At the r2SCAN+rVV10 level, Fm-3m SrF2(111) on Fm-3m Ni(111) (remark: this method missed its lab check) shows a static permittivity of the film's bulk crystal along the normal of 6.49 and an electronic permittivity of the film's bulk crystal along the normal of 2.18.

At the r2SCAN+rVV10 level, HfSiO4(110) grown on Ti(10-10) (remark: this method missed its lab check) shows a static permittivity of the film's bulk crystal along the normal of 11.4 and an electronic permittivity of the film's bulk crystal along the normal of 3.66.